Cd$_5$Al$_6$O$_{14}$ [Cmc2$_1$]
functional: r2SCAN
ρ$_{calc}$: 5.07 g cm⁻³
formation energy ΔE$_{cp}$ relative to the most competing phases: 44 meV atom⁻¹
E$_{coh}$: 5.11 eV atom⁻¹